Simulation summary

r2SCAN meta-GGA gives Ba2Fe5Ge4 (space group P-1) a distance to the convex hull of 112 meV per atom, an E_coh per atom of 4.14 eV/atom, an electronic density of states at the Fermi level N(EF) of 0.34 per eV per atom, an unrenormalised electronic heat capacity coefficient of 8.7 mJ/(mol K²) and a mass density of 6.19 g/cm³.
r2SCAN meta-GGA gives Zn₂Sc (space group P6₃/mmc, hexagonal) a distance to the convex hull of 18 meV per atom, an E_coh per atom of 2.71 eV/atom, an electronic density of states at the Fermi level N(EF) of 0.75 per eV per atom, an unrenormalised electronic heat capacity coefficient of 5.34 mJ/(mol K²) and a mass density of 5.89 g/cm³.
r2SCAN meta-GGA predicts that GaSr₄P (space group Cmmm, orthorhombic) has a distance to the convex hull of 78 meV per atom, an E_coh per atom of 2.86 eV/atom, an electronic density of states at the Fermi level N(EF) of 0.35 per eV per atom, an unrenormalised electronic heat capacity coefficient of 4.98 mJ/(mol K²) and a mass density of 2.96 g/cm³.
r2SCAN meta-GGA gives Rh₃TiLa₂Ge₄ (space group P-4m2, tetragonal) a distance to the convex hull of 67 meV per atom, an E_coh per atom of 5.31 eV/atom, an electronic density of states at the Fermi level N(EF) of 0.68 per eV per atom, an unrenormalised electronic heat capacity coefficient of 16.1 mJ/(mol K²) and a mass density of 8.01 g/cm³.
r2SCAN meta-GGA predicts that Ag₂RhLa₈ (space group C2/m, monoclinic) has a distance to the convex hull of 36 meV per atom, an E_coh per atom of 4.11 eV/atom, an electronic density of states at the Fermi level N(EF) of 1.10 per eV per atom, an unrenormalised electronic heat capacity coefficient of 28.6 mJ/(mol K²) and a mass density of 6.84 g/cm³.
r2SCAN meta-GGA gives PdTiP (space group P-62m, hexagonal) a distance to the convex hull of 18 meV per atom, an E_coh per atom of 5.03 eV/atom, an electronic density of states at the Fermi level N(EF) of 0.47 per eV per atom, an unrenormalised electronic heat capacity coefficient of 3.33 mJ/(mol K²) and a mass density of 7.12 g/cm³.
r2SCAN meta-GGA gives Sc3Au2Ga (space group P4/mmm) a distance to the convex hull of 10 meV per atom, an E_coh per atom of 4.42 eV/atom, an electronic density of states at the Fermi level N(EF) of 0.56 per eV per atom, an unrenormalised electronic heat capacity coefficient of 7.92 mJ/(mol K²), a mass density of 8.64 g/cm³ and a spin-orbit-corrected formation energy per atom of -0.812 eV/atom.
r2SCAN meta-GGA gives In₂Rh₂Mg₃ (space group R-3m, rhombohedral) a distance to the convex hull of 20 meV per atom, an E_coh per atom of 3.42 eV/atom, an electronic density of states at the Fermi level N(EF) of 0.43 per eV per atom, an unrenormalised electronic heat capacity coefficient of 7.14 mJ/(mol K²) and a mass density of 6.57 g/cm³.
r2SCAN meta-GGA gives GaZnNi₂ (space group P4/mmm, tetragonal) a distance to the convex hull of 11 meV per atom, an E_coh per atom of 3.73 eV/atom, an electronic density of states at the Fermi level N(EF) of 0.51 per eV per atom, an unrenormalised electronic heat capacity coefficient of 4.80 mJ/(mol K²) and a mass density of 8.93 g/cm³.
r2SCAN meta-GGA predicts that Fe6CoRh (space group P4/mmm) has a distance to the convex hull of 24 meV per atom, an E_coh per atom of 4.89 eV/atom, an electronic density of states at the Fermi level N(EF) of 0.32 per eV per atom, an unrenormalised electronic heat capacity coefficient of 6.08 mJ/(mol K²) and a mass density of 8.57 g/cm³.
r2SCAN+rVV10 predicts that InAcPb₂Te₄ (space group I-4m2, tetragonal) has a distance to the convex hull of 63 meV per atom, an E_coh per atom of 3.68 eV/atom, an electronic density of states at the Fermi level N(EF) of 0.03 per eV per atom, an unrenormalised electronic heat capacity coefficient of 0.56 mJ/(mol K²), a mass density of 7.35 g/cm³ and a spin-orbit-corrected formation energy per atom of -0.793 eV/atom.
r2SCAN meta-GGA predicts that Pt₄IrCo₃ (space group Pmma, orthorhombic) has a distance to the convex hull of 57 meV per atom, an E_coh per atom of 5.57 eV/atom, an electronic density of states at the Fermi level N(EF) of 0.79 per eV per atom, an unrenormalised electronic heat capacity coefficient of 14.80 mJ/(mol K²), a mass density of 17.23 g/cm³ and a spin-orbit-corrected formation energy per atom of -0.063 eV/atom.
r2SCAN meta-GGA gives Rh₃In₂O₈ (space group C2/m, monoclinic) a distance to the convex hull of 50 meV per atom, an E_coh per atom of 4.60 eV/atom, an electronic density of states at the Fermi level N(EF) of 0.35 per eV per atom, an unrenormalised electronic heat capacity coefficient of 10.5 mJ/(mol K²) and a mass density of 7.16 g/cm³.
r2SCAN meta-GGA gives Al₅NiFe₄ (space group Pmmm, orthorhombic) a distance to the convex hull of 46 meV per atom, an E_coh per atom of 4.42 eV/atom, an electronic density of states at the Fermi level N(EF) of 0.50 per eV per atom, an unrenormalised electronic heat capacity coefficient of 11.7 mJ/(mol K²) and a mass density of 5.57 g/cm³.
r2SCAN meta-GGA predicts that PdO2 (space group P42/mnm) has a distance to the convex hull of 47 meV per atom, an E_coh per atom of 3.66 eV/atom, an electronic density of states at the Fermi level N(EF) of 0.64 per eV per atom, an unrenormalised electronic heat capacity coefficient of 4.50 mJ/(mol K²) and a mass density of 7.16 g/cm³. When PdO2 (P42/mnm) is measured, the density is 7.44 g/cm³ (rutile, powder, pycnometric).
r2SCAN meta-GGA predicts that GaW₅Ta₆ (space group Immm, orthorhombic) has a distance to the convex hull of 57 meV per atom, an E_coh per atom of 7.64 eV/atom, an electronic density of states at the Fermi level N(EF) of 0.61 per eV per atom, an unrenormalised electronic heat capacity coefficient of 17.4 mJ/(mol K²), a mass density of 17.11 g/cm³ and a spin-orbit-corrected formation energy per atom of -0.107 eV/atom.
r2SCAN meta-GGA gives Zn₁₆Ca₆N (space group Im-3m, cubic) a distance to the convex hull of 11 meV per atom, an E_coh per atom of 2.12 eV/atom, an electronic density of states at the Fermi level N(EF) of 0.58 per eV per atom, an unrenormalised electronic heat capacity coefficient of 31.5 mJ/(mol K²) and a mass density of 5.28 g/cm³.
r2SCAN meta-GGA gives ordered Ag₂Te₀.₅S₀.₅ (space group C2/c, monoclinic) a distance to the convex hull of 57 meV per atom, an E_coh per atom of 2.84 eV/atom, an electronic density of states at the Fermi level N(EF) of 0.009 per eV per atom, an unrenormalised electronic heat capacity coefficient of 0.06 mJ/(mol K²), a mass density of 7.23 g/cm³ and a spin-orbit-corrected formation energy per atom of -0.052 eV/atom. When Ag2Te0.5S0.5 (cervelleite, P21/c) is measured, the density is 8.53 g/cm³ (X-ray density).
r2SCAN meta-GGA predicts that Zr6CuSe2 (space group P-62m) has a distance to the convex hull of 23 meV per atom, an E_coh per atom of 5.52 eV/atom, an electronic density of states at the Fermi level N(EF) of 0.46 per eV per atom, an unrenormalised electronic heat capacity coefficient of 9.63 mJ/(mol K²) and a mass density of 7.20 g/cm³.
r2SCAN meta-GGA gives RhTi₃N (space group Cmcm, orthorhombic) a distance to the convex hull of 0.0 meV per atom, an E_coh per atom of 6.06 eV/atom, an electronic density of states at the Fermi level N(EF) of 0.40 per eV per atom, an unrenormalised electronic heat capacity coefficient of 4.75 mJ/(mol K²) and a mass density of 6.47 g/cm³.
r2SCAN meta-GGA gives AuYSb₂ (space group P4/nmm, tetragonal) a distance to the convex hull of 65 meV per atom, an E_coh per atom of 3.87 eV/atom, an electronic density of states at the Fermi level N(EF) of 0.31 per eV per atom, an unrenormalised electronic heat capacity coefficient of 2.88 mJ/(mol K²), a mass density of 9.07 g/cm³ and a spin-orbit-corrected formation energy per atom of -0.713 eV/atom.
r2SCAN meta-GGA predicts that IrRhNi₂Co (space group P2₁/m, monoclinic) has a distance to the convex hull of 43 meV per atom, an E_coh per atom of 5.30 eV/atom, an electronic density of states at the Fermi level N(EF) of 1.05 per eV per atom, an unrenormalised electronic heat capacity coefficient of 12.40 mJ/(mol K²), a mass density of 12.83 g/cm³ and a spin-orbit-corrected formation energy per atom of 0.017 eV/atom.
r2SCAN meta-GGA predicts that Dy2NiAs2 (space group P63/mmc) has a distance to the convex hull of 27 meV per atom, an electronic density of states at the Fermi level N(EF) of 0.23 per eV per atom, an unrenormalised electronic heat capacity coefficient of 2.70 mJ/(mol K²) and a mass density of 8.67 g/cm³.
r2SCAN+rVV10 gives Ta2S8At (space group I422) a distance to the convex hull of 39 meV per atom, an electronic density of states at the Fermi level N(EF) of 0.12 per eV per atom, an unrenormalised electronic heat capacity coefficient of 3.1 mJ/(mol K²), a mass density of 5.25 g/cm³ and a spin-orbit-corrected formation energy per atom of -0.656 eV/atom.
r2SCAN meta-GGA gives Ta2NbW2Mo4 (space group C2/m) a distance to the convex hull of 16 meV per atom, an E_coh per atom of 6.89 eV/atom, an electronic density of states at the Fermi level N(EF) of 0.41 per eV per atom, an unrenormalised electronic heat capacity coefficient of 8.82 mJ/(mol K²), a mass density of 13.58 g/cm³ and a spin-orbit-corrected formation energy per atom of -0.135 eV/atom.
r2SCAN meta-GGA predicts that SnGaAuZr (space group Pmmm, orthorhombic) has a distance to the convex hull of 81 meV per atom, an E_coh per atom of 4.23 eV/atom, an electronic density of states at the Fermi level N(EF) of 0.38 per eV per atom, an unrenormalised electronic heat capacity coefficient of 3.60 mJ/(mol K²), a mass density of 10.27 g/cm³ and a spin-orbit-corrected formation energy per atom of -0.436 eV/atom.
r2SCAN meta-GGA predicts that ThB₂C (space group R-3m, rhombohedral) has a distance to the convex hull of 0.0 meV per atom, an E_coh per atom of 7.08 eV/atom, an electronic density of states at the Fermi level N(EF) of 0.17 per eV per atom, an unrenormalised electronic heat capacity coefficient of 1.60 mJ/(mol K²), a mass density of 8.89 g/cm³ and a spin-orbit-corrected formation energy per atom of -0.587 eV/atom.
r2SCAN meta-GGA gives In₂Y₅Si₂ (space group Cmce, orthorhombic) a distance to the convex hull of 58 meV per atom, an E_coh per atom of 4.55 eV/atom, an electronic density of states at the Fermi level N(EF) of 0.81 per eV per atom, an unrenormalised electronic heat capacity coefficient of 17.19 mJ/(mol K²) and a mass density of 5.22 g/cm³.
r2SCAN meta-GGA predicts that Zr₃GeN (space group Cmcm, orthorhombic) has a distance to the convex hull of 0.0 meV per atom, an E_coh per atom of 6.45 eV/atom, an electronic density of states at the Fermi level N(EF) of 0.44 per eV per atom, an unrenormalised electronic heat capacity coefficient of 5.15 mJ/(mol K²) and a mass density of 7.09 g/cm³.
r2SCAN meta-GGA gives WNbSi (space group Pnma, orthorhombic) a distance to the convex hull of 26 meV per atom, an E_coh per atom of 6.79 eV/atom, an electronic density of states at the Fermi level N(EF) of 0.56 per eV per atom, an unrenormalised electronic heat capacity coefficient of 3.96 mJ/(mol K²), a mass density of 10.86 g/cm³ and a spin-orbit-corrected formation energy per atom of -0.429 eV/atom.
r2SCAN meta-GGA predicts that HgLi₂Rb₃F₈ (space group P-3m1, trigonal) has a distance to the convex hull of 64 meV per atom, an E_coh per atom of 3.42 eV/atom, an electronic density of states at the Fermi level N(EF) of 0.60 per eV per atom, an unrenormalised electronic heat capacity coefficient of 19.7 mJ/(mol K²), a mass density of 4.34 g/cm³ and a spin-orbit-corrected formation energy per atom of -2.499 eV/atom.
r2SCAN meta-GGA gives IrNi₂Se₄ (space group Imma, orthorhombic) a distance to the convex hull of 15 meV per atom, an E_coh per atom of 4.15 eV/atom, an electronic density of states at the Fermi level N(EF) of 0.56 per eV per atom, an unrenormalised electronic heat capacity coefficient of 9.17 mJ/(mol K²), a mass density of 8.05 g/cm³ and a spin-orbit-corrected formation energy per atom of -0.362 eV/atom.